| Crystal | Space group | Case | Theory | Remark | Result | measured |
|---|---|---|---|---|---|---|
| monoclinic UH2I3 | C2/m, No. 12 | - | r2SCAN+rVV10 | - | average volume per atom 36 Å³/atom | - |
| YLuO3/Sr0.5Pb0.5Zr0.5Ge0.5O3 heterojunction, coherently strained to (001)-oriented YLuO3 | - | - | a dielectric-dependent hybrid + SOC | - | calculated E_g(YLuO3) 6.357 eV; calculated E_g(Sr0.5Pb0.5Zr0.5Ge0.5O3) 4.603 eV | - |
| monoclinic Ag3ThI2Br6 | C2/m, No. 12 | - | r2SCAN+rVV10 | - | real part of the dielectric constant at a wavelength of 633 nm 4.0; imaginary part of the dielectric function at 633 nm 0.44 | - |
| monoclinic MnFeOTe | P21/m, No. 11 | - | DFT-r2SCAN | - | mean vibrational wavenumber of the Mn sublattice 169 cm^-1; mean vibrational wavenumber of the Fe sublattice 194 cm^-1; mean vibrational wavenumber of the O sublattice 392 cm^-1; mean vibrational wavenumber of the Te sublattice 101 cm^-1 | - |
| orthorhombic Ag3Zn2Al | Cmmm, No. 65 | - | DFT-r2SCAN | - | reflectance at 450 nm 65 %; reflectance at 550 nm 64 %; reflectance at 633 nm 62 %; reflectance at 650 nm 62 % | - |
| triclinic CuZn3InS5 | P1, No. 1 | Mg atom occupying a Cu lattice site (Mg_Cu), Wyckoff site 1a, (x, y, z) = (0.5, 0.87, 0.4), atomic chemical potentials minimizing the defect formation energy | r2SCAN with HSE06 band edges | further charges may be stable | ΔH_f (E_F = E_VBM + E_g/2) 0.14 eV | - |
| trigonal NaAgZrCl6 | P-31c, No. 163 | - | r2SCAN+rVV10 | - | energy above the ground-state hull 7 meV atom⁻¹; E_coh 3.85 eV per atom; mass per unit volume 3.18 g cm⁻³ | - |
| monoclinic La6PtSe5 | C2/m, No. 12 | - | r2SCAN+rVV10 | - | average volume per atom 28 Å³/atom | - |
| tetragonal Fe4Pt | I4/m, No. 87 | - | PBEsol+DMFT at 600 K with a fixed double counting | - | share of the density of states projected onto magnetic ions at the poorer gap edge in dynamical mean-field theory (0 if there is no gap or a wide band sets it) 0.00 %; average long-lived magnetic moment of the Fe atoms from DMFT 2.24 μB | - |
| monoclinic indium antimonate | P21/c, No. 14 | - | DFT-r2SCAN | - | mean atoms-in-molecules (AIM) charge on In 2.04 e; mean atoms-in-molecules (AIM) charge on Sb 3.11 e; mean atoms-in-molecules (AIM) charge on O -1.29 e | - |
| orthorhombic Ba5Nb2O10 | Cmc21, No. 36 | - | r2SCANh | - | electronic contribution to the dielectric constant 3.90; wavenumber of the lowest optical phonon at the Γ point -78 cm^-1; highest zone-centre vibrational frequency including the LO shift 806 cm^-1 | - |
| rhombohedral Ba3Mg3AsN2H3 | R3, No. 146 | - | DFT-HSE06 | - | average volume per atom 19 Å³/atom | - |
| Pt2PdTeSe5 | Cm | - | optPBE-vdW | - | average volume per atom 22 Å³/atom | - |
| Cs3FeO4 | Imm2 | - | r2SCAN+U shifted to the HSE06 gap | - | calculated optical absorption onset relative to E_g 0.02 eV; direct-transition absorption onset at α = 10 × 10⁴ cm⁻¹ 3.29 eV; coefficient of direct absorption for 589 nm light 0.00 per μm; ideal solar cell efficiency η (thickness L = 0.5 μm, direct absorption) 7.1 % | - |
| tetragonal ZnTiTa | P4/nmm, No. 129 | - | DFT-HSE06 | - | density of states N(E) averaged over approximately E_F ± 0.2 eV 0.494 states/eV per atom | - |
| rhombohedral CaEuPBr | R3m, No. 160 | - | r2SCAN+rVV10 | - | real part of the dielectric constant at a wavelength of 633 nm 7.0; imaginary part of the dielectric function at 633 nm 1.3 | - |
| cubic CaZn | Pm-3m, No. 221 | - | DFT-r2SCAN | - | c44 33.05 GPa; Hill-averaged Poisson ratio 0.224; polycrystalline P-wave velocity 4.408 km s⁻¹; polycrystalline shear wave velocity 2.628 km s⁻¹; θ_D from the mean sound velocity 298.7 K | - |
| orthorhombic Sc6Pt5Ag | Immm, No. 71 | - | DFT-r2SCAN | - | optical absorption per unit volume of a small spherical particle in water between 400 and 700 nm 31 μm²/μm³; optical absorption per unit volume of a small spherical particle in water between 700 and 1350 nm 5.4 μm²/μm³ | - |
| rhombohedral LaHBrI | R3m, No. 160 | at 0.5 GPa | r2SCAN0 | - | calculated band-gap energy 5.4 eV | - |
| 6H-ZnS | P63mc | - | DFT-r2SCAN | - | vibrational frequency with the highest IR intensity 274 cm^-1; maximum IR mode intensity 350 km/mol; total integrated IR intensity 534 km/mol; ω_LO,max 342 cm^-1 | ZnS (β, F-43m): zone-centre LO phonon 352 cm⁻¹ |
| orthorhombic TaNbWMo | Imm2, No. 44 | - | PET-MAD-S 1.6 (machine-learned potential) | - | B_0 166 GPa | - |
| triclinic CuInIBr3 | P1, No. 1 | - | r2SCAN+rVV10 | - | m_h* at 20° from [1−10] 2.0 mₑ; hole effective mass m_h* at 22° from [001] 4.2 mₑ; m_h* at 22° from [110] 12 mₑ | - |
| monoclinic ZrS2I2 | C2/m, No. 12 | inner-shell 3d5/2 electrons of I atoms | DFT-HSE06 | - | core-level binding energy referenced to the VBM 614.89 eV | - |
| rhombohedral CsMnH3 | R-3m, No. 166 | (10-14) surface | DFT-r2SCAN | - | valence band maximum below the vacuum level 2.6 eV | - |